Computed values

r2SCAN with HSE06 band edges run on orthorhombic ordered Sn0.875Ge0.125O2 [Immm], chlorine dopant on an oxygen site (Cl_O), Wyckoff 8l, (x, y, z) = (0, 0.19, 0.38), allowed chemical potentials minimizing the defect's ΔHf (remark: further charges may be stable) finished: formation energy with Fermi level at valence band top (charge 0) = 2.57 eV